Calculated properties

orthorhombic Na₃Pb₂La₃Se₈ [No. 21], temperature: 300, doping: 18
functional: r²SCAN
inertial effective mass at 300 K for electron doping of 10¹⁸ cm⁻³: 0.34 m₀
n-type Fermi surface complexity factor Nv*K* (10¹⁸ cm⁻³, 300 K): 2.6
doping-optimized n-type power factor at 300 K for a 10 fs scattering time: 9.5 μW/(cm K²)
best-axis power factor S²σ at optimal electron doping at 300 K for a relaxation time of 10 fs: 14.8 μW/(cm K²)
n-type power factor anisotropy at 300 K (best-axis peak over worst-axis value at the same doping): 88.2
hole conductivity effective mass at p = 10¹⁸ cm⁻³ and 300 K: 0.38 m₀